Computed values

r2SCAN+rVV10 gives tetragonal Ba2Sb (space group I4/mmm) a unscreened plasma energy of free electrons of 2.07 eV, a least unscreened plasma energy over polarisations of 0.54 eV, a lowest plasmon of 9.01 eV, an interband onset of 0.33 eV, a sunlight absorbed by an opaque piece of 68 % and a daylight through a 10 nm film of 40 %.
r2SCAN predicts that tetragonal AgIrBa2C (space group P4/mmm) has a states at the Fermi level of 0.49 per eV per atom.
PBEsol gives tetragonal SnAg2LaGe (space group I4mm) a volume of 22.0 Å³/atom.
r2SCAN gives Sr2AgAu3Ge4 (space group P-4m2) a reflectance (450 nm) of 36 %, a reflectance (550 nm) of 48 %, a reflectance (633 nm) of 61 % and a reflectance (650 nm) of 62 %.
r2SCAN predicts that hexagonal SnZnBa (space group P-6m2) has a states at the Fermi level per eV per atom of its element (Ba 5d) of 0.42, a states at the Fermi level per eV per atom of its element (Zn 3d) of 0.003, a states at the Fermi level per eV per atom of its element (Sn 5s) of 0.006 and a states at the Fermi level per eV per atom of its element (Sn 5p) of 0.21.
r2SCAN gives LaFeGeSi (space group P21/m) a resistivity times mean free path along worst axis of 50.2 ×10⁻¹⁶ Ω m².
r2SCAN gives orthorhombic TaCa3As3O (space group Pnma) a mean Bader charge (Ca) of 1.49 e, a mean Bader charge (Ta) of 1.74 e, a mean Bader charge (As) of -1.62 e and a mean Bader charge (O) of -1.35 e.
r2SCAN+U gives MnSO4 (space group F-43m) a mean field temperature of 12 K, a Curie Weiss temperature of -35 K, a magnon bandwidth of 2.4 meV and a fastest magnon speed of 1.5 km/s. In the lab, MnSO4 (Cmcm) shows a Curie-Weiss temperature of -24 K (magnetic susceptibility).
r2SCAN+rVV10 predicts that monoclinic C8H12CdN6S4 (space group P21/c) has an energy above hull of 185 meV/atom, a cohesive energy of 4.34 eV/atom and a density of 1.95 g/cm³.
r2SCAN gives rhombohedral IrFe8Zr3 (space group R3m) a magnetisation of 1.21 T and a spin polarisation at Fermi level of -31 %.
r2SCAN gives the As_P defect in tetragonal InNi5P (space group P4/mmm) (1 out of 4) (remark: doubtful: the average over energy may be far from the value at the Fermi level itself, and can even change the other way) a density of states within about 0.4 eV of the Fermi level of 0.397 states/eV per atom.
PBEsol gives TaAlW2 (space group Fm-3m) a lowest optical phonon at the zone centre (negative if imaginary) of 112.7 cm⁻¹.
r2SCAN+rVV10 shifted to the HSE06 gap predicts that monoclinic C8H8N2S2 (space group P21/c) has a refractive index at long wavelengths of 1.97, an electronic permittivity of 3.87, a refractive index at 589 nm of 2.07, a birefringence at long wavelengths of 0.446, a birefringence at 589 nm of 0.535 and a Abbe number of 12.
PBEsol gives triclinic Ga2ZnSeSTe2 (space group P1) (ε_biax = -2% in the (100) plane) (remark: doubtful) a mean electronic relative permittivity of 9.345 and a long-wavelength refractive index (mean over directions) of 3.057.
r2SCAN gives hexagonal Sr3BO3P (space group P63/mmc) (absolute temperature 600 K) a median free path (heat carriers) of 20 nm, a median speed (heat carriers) of 2.8 km/s and a median lifetime (heat carriers) of 4.5 ps.
r2SCAN+U gives rhombohedral Ni3TiSb2P6O24 (space group R3) an energy above hull of 120 meV/atom, a density of 3.83 g/cm³ and a formation energy with spin-orbit coupling of -2.121 eV/atom.